First-principles data

crystal, space group, system, theory, isomer shift against Ru metal (Ru) [mm/s], quadrupole coupling (Ru) [mm/s], field gradient Vzz (Ru) [×10²¹ V/m²], field gradient's asymmetry (Ru)
Sc3RuIn, Fmmm, 99Ru Mössbauer spectrum, r2SCAN, 0.21, -1.00, -12.9, 0.35
SrRu4Bi12, #204, 99Ru Mössbauer effect, r2SCAN+rVV10, -0.61, 0.31, 3.95, 0.00
Ta5Mn4Ru, #123, 99Ru Mössbauer effect, r2SCAN, 0.02, 0.06, 0.73, 0.00
BaRuZnGa2, P4/mmm, 99Ru Mössbauer spectrum, r2SCAN, -0.24, -0.11, -1.37, 0.00
La5Ru3In2, #199, 99Ru Mössbauer effect, r2SCAN, -0.07, -1.18, -15.3, 0.69
CsNiRuBr6, #149, 99Ru Mössbauer effect, r2SCAN+rVV10, -0.69, -1.41, -18.2, 0.38
Y4RuZn3, #123, 99Ru Mössbauer effect, r2SCAN, -0.11, 0.28, 3.55, 0.00
La2Ni3RuGa4, #115, 99Ru Mössbauer effect, r2SCAN, -0.27, 0.51, 6.63, 0.00